Simulation summary

compound	space group	case	functional	remark	result
Ca2Rh2Zn	C2/c	-	r2SCAN	-	calculated band gap 0.0 eV
La3Cu2In3	C2/m, No. 12	-	r2SCAN	-	bulk modulus 54 GPa
MgCd2Sn2Te5	R-3m, No. 166	-	PBEsol	-	density of states within about 0.2 eV of the Fermi level 0.159 states/eV per atom; shear modulus (Hill average) 23.39 GPa; Young's modulus (Hill average) 60.87 GPa; elastic constant C11 81.29 GPa; elastic constant C12 32.88 GPa; elastic constant C13 39.12 GPa
delafossite YCuO2	R-3m	O vacancy	r2SCAN with HSE06 band edges	further charges may be stable	unpaired electrons (charge +2) 0.00; unpaired electrons (charge +1) 1; unpaired electrons (charge 0) 0.00
cubic Si(100) on an orthorhombic Sr2In2O5(100) substrate	-	-	r2SCAN+rVV10	-	shortest distance across 1.64 Å; interface dipole 0.53 eV
AgBiSnS3	P2_1/m, No. 11	holes	HSE06 with spin–orbit coupling	-	Seebeck coefficient at 300 K (doping 1e+18 per cm³) 515 μV/K; Seebeck coefficient at 300 K (doping 1e+19 per cm³) 319 μV/K; Seebeck coefficient at 300 K (doping 1e+20 per cm³) 142 μV/K; Seebeck coefficient at 300 K (doping 1e+21 per cm³) 47 μV/K
Sr2PtTiO6	P21/c	at 600 K	r2SCAN	-	lattice thermal conductivity within one 100 nm grain (a) 2.1 W/(m K); lattice thermal conductivity within one 100 nm grain (b) 2.1 W/(m K); lattice thermal conductivity within one 100 nm grain (c) 1.9 W/(m K)
Ba2CaF6	Immm	(001) surface, ending in half a plane of CaF2 over 2 F, from the bulk band edges	HSE06	-	surface ionization energy 8.5 eV